crystal & space group & case & functional & remark & result \\
\hline
monoclinic yttrium oxyorthogermanate (Y2GeO5) & C2/c & valence-band holes & r2SCAN + spin-orbit coupling & - & thermoelectric power at 600 K and a carrier density of 1e+18 cm⁻³ 741 μV/K; thermoelectric power at 600 K and a carrier density of 1e+19 cm⁻³ 543 μV/K; thermoelectric power at 600 K and a carrier density of 1e+20 cm⁻³ 344 μV/K; thermoelectric power at 600 K and a carrier density of 1e+21 cm⁻³ 137 μV/K \\
trigonal BaZr(PO4)2 & P-3m1 & conduction electrons & r2SCAN + spin-orbit coupling & - & thermoelectric power at 600 K and a carrier density of 1e+18 cm⁻³ -594 μV/K; thermoelectric power at 600 K and a carrier density of 1e+19 cm⁻³ -397 μV/K; thermoelectric power at 600 K and a carrier density of 1e+20 cm⁻³ -208 μV/K; thermoelectric power at 600 K and a carrier density of 1e+21 cm⁻³ -64 μV/K \\
tetragonal barium strontium titanium nitride (BaSrTi2N4) & P4mm & conduction electrons & HSE06 + spin-orbit coupling & - & thermoelectric power at 600 K and a carrier density of 1e+18 cm⁻³ -525 μV/K; thermoelectric power at 600 K and a carrier density of 1e+19 cm⁻³ -327 μV/K; thermoelectric power at 600 K and a carrier density of 1e+20 cm⁻³ -133 μV/K \\
Sn2Sb2Te5 & P-3m1 & electrons & r2SCAN + spin-orbit coupling & The undoped crystal's own electrons and holes change the coefficient by 10 μV/K or more up to 10²⁰ per cm³ at 300 K, up to 10²⁰ at 600 K and up to 10²¹ at 900 K, and the second set's often at heavier doping and lower temperature too. Those values, of which some even have their sign reversed, hang on the overlap, and on giving electrons and holes the same relaxation time. r2SCAN can close a real gap & thermoelectric power at 600 K and a carrier density of 1e+18 cm⁻³ 76 μV/K; thermoelectric power at 600 K and a carrier density of 1e+19 cm⁻³ 69 μV/K; thermoelectric power at 600 K and a carrier density of 1e+20 cm⁻³ -24 μV/K; thermoelectric power at 600 K and a carrier density of 1e+21 cm⁻³ -69 μV/K \\
orthorhombic strontium lanthanum oxide (SrLa2O4) & Cmcm & conduction electrons & r2SCAN + spin-orbit coupling & - & thermoelectric power at 600 K and a carrier density of 1e+18 cm⁻³ -576 μV/K; thermoelectric power at 600 K and a carrier density of 1e+19 cm⁻³ -378 μV/K; thermoelectric power at 600 K and a carrier density of 1e+20 cm⁻³ -190 μV/K; thermoelectric power at 600 K and a carrier density of 1e+21 cm⁻³ -58 μV/K \\
AlTaO4 & Pnc2 & electrons & r2SCAN + spin-orbit coupling & The electrons are so heavy that they may hop rather than move in bands, which the calculation assumes & thermoelectric power at 600 K and a carrier density of 1e+18 cm⁻³ -834 μV/K; thermoelectric power at 600 K and a carrier density of 1e+19 cm⁻³ -636 μV/K; thermoelectric power at 600 K and a carrier density of 1e+20 cm⁻³ -438 μV/K; thermoelectric power at 600 K and a carrier density of 1e+21 cm⁻³ -240 μV/K \\
monoclinic strontium titanium oxide (Sr2Ti3O8) & C2/m & valence-band holes & HSE06 + spin-orbit coupling & - & thermoelectric power at 600 K and a carrier density of 1e+18 cm⁻³ 782 μV/K; thermoelectric power at 600 K and a carrier density of 1e+19 cm⁻³ 584 μV/K; thermoelectric power at 600 K and a carrier density of 1e+20 cm⁻³ 386 μV/K; thermoelectric power at 600 K and a carrier density of 1e+21 cm⁻³ 198 μV/K \\
Ge2SiS6 & Ibam & electrons & r2SCAN + spin-orbit coupling & - & thermoelectric power at 600 K and a carrier density of 1e+18 cm⁻³ -655 μV/K; thermoelectric power at 600 K and a carrier density of 1e+19 cm⁻³ -457 μV/K; thermoelectric power at 600 K and a carrier density of 1e+20 cm⁻³ -261 μV/K; thermoelectric power at 600 K and a carrier density of 1e+21 cm⁻³ -90 μV/K \\